r2SCAN+rVV10 gives tetragonal Y-Fe compound Y₂Fe (I4/mmm) a ⟨q_Bader⟩(Y) of 0.98 e and a ⟨q_Bader⟩(Fe) of -1.96 e.
r2SCAN+rVV10 predicts that La6AsSe2S3 (C2/m) has a ħω_p (intraband, unscreened) of 3.72 eV, a lowest bare plasma energy over all polarisations of 3.22 eV, a lowest plasmon energy of 1.95 eV, a photon-energy span of the clear window above the plasmon of 0.00 eV, a −ε′/ε″ (633 nm) of 0.07 and a solar absorptance α_s (opaque) of 47 %.
r2SCAN with HSE06 band edges gives S substituting for O in monoclinic Ag₂CO₃ (P2₁/m) (2e site (0.97, 0.25, 0.96), in equilibrium with the decomposition products of the host) a formation energy in the 0 charge state with the Fermi level at the valence band maximum of 3.99 eV.
r²SCAN gives triclinic O₁₃P₄Sr₃ (P1̄) a Frohlich constant for electrons of 3.82, an E_b (electron polaron) of 170 meV, a polaron effective mass m*_p (electron) of 1.2 m_0, a Fröhlich electron-phonon coupling parameter for holes of 17.2 and a mean longitudinal optical phonon energy of 42 meV.
r²SCAN gives cubic Pd-Ga-Sn compound PdGaSn (F4̄3m) (remark: without LO-TO splitting) a maximum zone-center phonon frequency (no LO-TO splitting) of 164 cm-1.
r²SCAN gives orthorhombic ClF₂Y (Cmcm) a ΔE_hull of 6 meV per atom, an atomization energy per atom of 5.65 eV per atom and a D_calc of 4.28 g/cm^3.
r²SCAN predicts that rhombohedral Ti-Rh-Ir-Al compound TiRhIr₂Al₄ (R3̄m) has a DOS at the Fermi level (SOC included) of 0.42 per eV per atom and a binding energy per atom relative to free atoms (SOC included) of 5.53 eV per atom.
G0W0 from r2SCAN, before the exciton predicts that monoclinic HgMoO₄ (mercury molybdenum oxide) (C2/c) has a computed G₀W₀ quasiparticle gap (excitonic effects neglected) of 4.02 eV.
r²SCAN predicts that orthorhombic Ac₂Al₃Si (actinium aluminum silicide) (Pmm2) has a ⟨V_Bader⟩(Ac) of 28.4 Å^3, a ⟨V_Bader⟩(Al) of 21.9 Å^3 and a ⟨V_Bader⟩(Si) of 34.3 Å^3.
r2SCAN+U predicts that monoclinic Ca₂GaMoO₆ (calcium gallium molybdenum oxide) (P2₁/c) has a F_vib(50 K) of 64 meV per atom, a F_vib(100 K) of 62 meV per atom, a F_vib(200 K) of 54 meV per atom, a F_vib(298 K) of 38 meV per atom, a F_vib(600 K) of -47 meV per atom and a F_vib(1000 K) of -217 meV per atom.
r²SCAN gives the (311) facet of orthorhombic HfTaSi (hafnium tantalum silicide) (Fmmm) a work function Φ of 4.24 eV.
r2SCAN+rVV10 and r2SCAN predicts that tetragonal BaFSe₂Y (P4/mmm) has a Frohlich constant for electrons of 2.60, an E_b (electron polaron) of 61 meV, a polaron effective mass m*_p (electron) of 0.64 m_0, a Fröhlich electron-phonon coupling parameter for holes of 3.00, an E_b (hole polaron) of 71 meV and a hole polaron effective mass of 0.98 m_0.
r²SCAN predicts that orthorhombic SiSr₂ has a K_0 of 31 GPa.
r2SCAN+rVV10 gives monoclinic Tl₃AgU₂Te₆ (thallium silver uranium telluride) (C2/m) a computed E_g (insulating spin channel) of 1.30 eV.
r²SCAN predicts that La3AuGe3 (Imm2) has a La-5d N(E_F) per eV per La atom of 0.59, a La-4f N(E_F) per eV per La atom of 0.062, an Au-5d N(E_F) per eV per Au atom of 0.055, a Ge-4s N(E_F) per eV per Ge atom of 0.024 and a Ge-4p N(E_F) per eV per Ge atom of 0.16.
r²SCAN predicts that monoclinic As₂BaCu₂O₈ (P2₁/c) has a computed band gap E_g of 1.65 eV.
r²SCAN gives SrCdGe (Pnma) a maximum ρλ over the transport axes of 229 ×10⁻¹⁶ Ω m².
r2SCAN+rVV10 predicts that KYGeS4 (P21) (at 600 K) has a median speed of heat-carrying phonons along the lowest-κ direction of 1.3 km/s and a median relaxation time τ of the heat carriers in the most thermally resistive direction of 4.0 ps.
r2SCAN+rVV10 predicts that orthorhombic IORb₄ (Cmcm) has an exfoliation energy (E_exf) of 21.3 meV Å⁻² and an exfoliation energy without dispersion correction of 16.98 meV Å⁻².
HSE06 gives orthorhombic FI₃Tl₄ (Immm) a computed band gap E_g of 2.22 eV.
r2SCAN+rVV10 predicts that monoclinic S₂Se₃Sn₄ (C2/m) has a number of electrons in occupied 5s states per Sn atom of 1.7, an occupied Sn 5s band center relative to the Fermi level of -6.20 eV, a number of electrons in occupied 5p states per Sn atom of 1.8, a number of electrons in occupied 4p states per Se atom of 4.5, an occupied Se 4p band center relative to the Fermi level of -3.27 eV and a number of electrons in occupied 3p states per S atom of 4.6.
HSE06 gives a neutral Zn vacancy (site 4 of 5) in Zn8S4Se3Te (Pmm2) (32-atom cell) (remark: doubtful: the moment doesn't fit the electron count, so bands are partly filled on this k-mesh) a computed max. energy gap near E_F of 1.856 eV, a computed E_gap (HOMO-LUMO) of 0.000 eV, a net spin magnetization integrated over the cell of 1 Bohr magnetons and a maximum spin magnetic moment on a single atom of 0.305 Bohr magnetons.
r2SCAN+rVV10 with HSE06 band edges gives GaSb(110)/NaBr(100) a valence-band offset (GaSb minus NaBr) of 2.73 eV and a conduction-band offset (GaSb minus NaBr) of -1.99 eV.
HSE06 predicts that the (10-10) surface of NH4In(HPO3)2 (P63mc) (ending in O over HP (out of NH2InP), 2 O, 2 H, NHIn (out of NH2InP), O, 2 O, H and H2P2, from the bulk band edges) has a surface EA of 3.39 eV.